Simulation summary

Compound, Method, Remark, Calculated band gap of the dielectric [eV]
a-Er0.6Al0.4O1.5/4H-SiC, dielectric-dependent PBE0, a learned potential made the glass; 4f levels left out, 6.342